Simulation summary

According to PET-OMat-S (machine-learned potential), Li12WMoN8 [P-4m2] has a unit cell volume of 219.1 Å³ and a number of atoms in the cell of 22.
According to r²SCAN, LiRuIn2 [Fm-3m] has a unit cell volume (Z = 4) of 270.1 Å³ and a volume per atom of 16.88 Å³.
According to GGA-PBEsol, WRu [P4/mmm] has a unit cell volume (Z = 1) of 29.07 Å³ and a volume per atom of 14.53 Å³.
According to mBEEF, Pb4SnSTe4 [R-3m] has a unit cell volume (hexagonal axes) of 965.8 Å³ and a number of formula units Z of 3.
At the MACE-MPA-0+D3(BJ) (machine-learned potential) level, PtSSe [P63mc] shows a unit cell volume of 122.0 Å³, a number of atoms in the cell of 6 and a volume per atom of 20.33 Å³.
At the r²SCAN level, MnNi5Ga2 [I4/mmm] shows a unit cell volume (16 atoms) of 185.3 Å³.
According to GGA-PBE, CaLa3Sb2Te3 [P63/mcm] has a unit cell volume of 549.7 Å³ and a number of atoms in the cell of 18.
At the GFN1-xTB (tight binding) level, ZrSi4C5 [Imm2] shows a unit cell volume of 243.3 Å³ and a number of atoms in the cell of 20.
According to r²SCAN, Cs2SeS [P31m] has a unit cell volume (12 atoms) of 511.8 Å³.
At the PET-OMAD-S (machine-learned potential) level, InGaV2O8 [C2/m] shows a unit cell volume of 300.9 Å³ and a number of formula units Z of 2.
According to r²SCAN+U, cobalt(II) pyroarsenate [P1] has a unit cell volume (22 atoms) of 261.4 Å³ and a volume per atom of 11.88 Å³.
According to PET-OMat-S (machine-learned potential), HfFe4Al8 [I4/mmm] has a unit cell volume (Z = 2) of 364.6 Å³.
According to GGA-PBEsol, LaYAg2 [Fm-3m] has a unit cell volume (16 atoms) of 397.6 Å³.
According to r²SCAN, Fe2NiB [Pnma] has a unit cell volume (16 atoms) of 156.3 Å³.
According to r²SCAN+D3(BJ), InSbSeTe2 [C2/m] has a unit cell volume of 609.9 Å³, a number of formula units Z of 4 and a volume per atom of 30.50 Å³.
According to HSE, TlCdO2Cl [P21/m] has a unit cell volume of 208.1 Å³ and a number of formula units Z of 2.